Within SevenNet-l3i5 (machine-learned potential), trigonal Te (P3₁21) is found to have a unit-cell volume (3 atoms) of 106.3 Å³.

Ti₂Co₁₂P₇ (P6̄) was studied in PBEsol, where its unit-cell volume equals 228.4 Å³, its number of atoms in the cell equals 21 and its volume per atom equals 10.88 Å³.